Calculated properties

Q: What does HSE06 give for As on Al's site in zinc-blende AlAs [F-43m]?
A: The transition level above valence band (+2/+1) is 0.68 eV, the transition level below conduction band (+2/+1) is 1.41 eV, the transition level above valence band (+1/0) is 1.15 eV and the transition level below conduction band (+1/0) is 0.94 eV.

Q: What does HSE06 give for a tin dopant on an indium site (Sn_In) in trigonal Bi₄In₂S₉ [P-3c1]?
A: The transition level above valence band (+1/-1) is 0.83 eV and the transition level below conduction band (+1/-1) is 0.43 eV.

Q: What does r2SCAN with HSE06 band edges give for an oxygen interstitial (Oᵢ) in triclinic Bi₃TaO₇ [P-1] (remark: further charges may be stable)?
A: The transition level above valence band (0/-2) is 1.03 eV and the transition level below conduction band (0/-2) is 2.69 eV.

Task: estimate the r2SCAN+rVV10 with HSE06 band edges result for interstitial hydrogen (Hᵢ) in orthorhombic Si₂Se [Cmcm].
Answer: transition level above valence band (+1/-1) 0.33 eV and transition level below conduction band (+1/-1) 0.17 eV

Q: What does HSE06 give for a magnesium dopant on a gallium site next to a fluorine dopant on an oxygen site (Mg_Ga–F_O) in beta-gallia?
A: The transition level above valence band (+1/0) is 0.48 eV and the transition level below conduction band (+1/0) is 3.70 eV.

Q: What does HSE06 give for a bromine dopant on a selenium site (Br_Se) in cubic HgRh₂Se₄ [Fd-3m] (remark: further charges may be stable)?
A: The transition level above valence band (+1/0) is 0.94 eV and the transition level below conduction band (+1/0) is 0.01 eV.

Q: What does HSE06 give for interstitial Cu in Na2CuH3 [Cmce]?
A: The transition level above valence band (+1/-1) is 2.81 eV and the transition level below conduction band (+1/-1) is 0.84 eV.

Q: What does r2SCAN with HSE06 band edges give for a dysprosium dopant on a potassium site (Dy_K) in monoclinic K₂ZrGe₂O₇ [C2/c] (remark: further charges may be stable; 4f levels left out)?
A: The transition level above valence band (+2/0) is 3.85 eV and the transition level below conduction band (+2/0) is 2.09 eV.